cubic Sc2O3 [Ia-3], sodium interstitial defect (Na_i) / DD-RSH-CAM (remark: further charges may be stable) / ZPL energy for hole capture by the 0 charge state 6.11 eV / lattice relaxation energy for hole capture by the 0 charge state 1.23 eV / ⟨ħω⟩ (h⁺ capture, initial q = 0) 62 meV / lower-bound Huang-Rhys factor for capture of a hole by the defect with charge 0 19.8 / classical hole capture barrier (q = 0) 4.82 eV / E_em (radiative h⁺ capture, initial charge 0) 4.88 eV
defect chalcopyrite Al2HgSe4 [I-4], vacant selenium site (VSe) / r2SCAN with HSE06 band edges / ZPL energy for hole capture by the -1 charge state 2.15 eV / lattice relaxation energy for hole capture by the -1 charge state 0.46 eV / ⟨ħω⟩ (h⁺ capture, initial q = -1) 26 meV / lower-bound Huang-Rhys factor for capture of a hole by the defect with charge -1 17.8 / classical hole capture barrier (q = -1) 1.53 eV / E_em (radiative h⁺ capture, initial charge -1) 1.69 eV